| Crystal | Space group | Functional | Remark | Result | measured |
|---|---|---|---|---|---|
| Ga₄AuTe₇ | No. 31 | r2SCAN+rVV10 | - | energy above hull 93 meV/atom; cohesive energy 3.03 eV/atom; density 5.66 g/cm³; formation energy with spin-orbit coupling -0.231 eV/atom | - |
| NiCuF₅ | No. 71 | r2SCAN+U | - | energy above hull 78 meV/atom; density 4.31 g/cm³ | - |
| MnPdTeO6 | P-31c | r2SCAN+U | - | energy above hull 0.0 meV/atom; density 6.09 g/cm³; formation energy with spin-orbit coupling -1.229 eV/atom | - |
| Pt₃Ba₂O₈ | No. 166 | r2SCAN | - | energy above hull 60 meV/atom; cohesive energy 4.79 eV/atom; density 8.10 g/cm³; formation energy with spin-orbit coupling -1.444 eV/atom | - |
| ZnNaSbSe₃ | No. 11 | r2SCAN+rVV10 | - | energy above hull 76 meV/atom; cohesive energy 2.99 eV/atom; density 4.67 g/cm³; formation energy with spin-orbit coupling -0.696 eV/atom | - |
| diphosphorus triselenide (P₂Se₃) | No. 14 | r2SCAN+rVV10 | - | energy above hull 0.0 meV/atom; cohesive energy 3.11 eV/atom; density 3.93 g/cm³ | - |
| BaCrP₂O₈ | No. 147 | r2SCAN+U | - | energy above hull 16 meV/atom; density 4.09 g/cm³ | - |
| lithium tartrate (C₄H₄Li₂O₆) | No. 9 | r2SCAN+rVV10 | - | energy above hull 128 meV/atom; cohesive energy 4.96 eV/atom; density 1.88 g/cm³ | - |
| Ba(OH)I·4H₂O | No. 2 | r2SCAN+rVV10 | - | energy above hull 0.0 meV/atom; cohesive energy 3.77 eV/atom; density 3.07 g/cm³; formation energy with spin-orbit coupling -1.336 eV/atom | - |
| Zn₃CuK₄F₁₂ | No. 139 | r2SCAN+U | - | energy above hull 6 meV/atom; density 4.04 g/cm³ | - |
| OsGdCa₂O₆ | No. 12 | r2SCAN | - | energy above hull 47 meV/atom; cohesive energy 6.00 eV/atom; density 6.55 g/cm³; formation energy with spin-orbit coupling -2.670 eV/atom | - |
| alumina (Al₂O₃) | No. 15 | r2SCAN | - | energy above hull 141 meV/atom; cohesive energy 6.31 eV/atom; density 2.93 g/cm³ | Al2O3 (phase not stated): cohesive energy 734.05 kcal/mol (enthalpy of atomisation at 298.15 K), density 3.99 g/cm³ (theoretical density) |
| Y6MnSi2S14 | P3 | r2SCAN | - | energy above hull 0.0 meV/atom; cohesive energy 5.30 eV/atom; density 3.80 g/cm³ | - |
| CrNiCs₂S₄ | No. 70 | r2SCAN+rVV10 | - | energy above hull 40 meV/atom; cohesive energy 3.86 eV/atom; density 3.85 g/cm³ | - |
| AgPF6 | R-3m | r2SCAN+rVV10 | - | energy above hull 0.0 meV/atom; cohesive energy 3.99 eV/atom; density 4.59 g/cm³ | - |
| C₃₀H₃₄ | No. 2 | r2SCAN+rVV10 | - | energy above hull 104 meV/atom; cohesive energy 4.92 eV/atom; density 1.21 g/cm³ | - |
| AgTl₂PSe₄ | No. 82 | r2SCAN+rVV10 | - | energy above hull 44 meV/atom; cohesive energy 3.06 eV/atom; density 6.44 g/cm³; formation energy with spin-orbit coupling -0.240 eV/atom | - |
| PmNdK₂S₄ | No. 10 | r2SCAN+rVV10 | 4f levels left out | energy above hull 0.0 meV/atom; density 3.78 g/cm³ | - |
| KPuMo2O8 | P-3m1 | r2SCAN+U | - | energy above hull 46 meV/atom; density 4.30 g/cm³ | - |
| CsLa3CBr6 | C2/m | r2SCAN+rVV10 | - | energy above hull 0.0 meV/atom; cohesive energy 4.70 eV/atom; density 4.71 g/cm³ | - |
| Th₂LiCs₃Se₆ | No. 12 | r2SCAN+rVV10 | - | energy above hull 23 meV/atom; cohesive energy 4.54 eV/atom; density 5.51 g/cm³; formation energy with spin-orbit coupling -1.803 eV/atom | - |
| Eu3P3N7 | P2/c | r2SCAN | - | energy above hull 0.0 meV/atom; cohesive energy 5.01 eV/atom; density 6.24 g/cm³ | - |
| ScK₂CsCl₆ | No. 146 | r2SCAN+rVV10 | - | energy above hull 69 meV/atom; cohesive energy 3.86 eV/atom; density 2.36 g/cm³ | - |
| FeVP₂O₈ | No. 11 | r2SCAN+U | - | energy above hull 22 meV/atom; density 3.54 g/cm³ | - |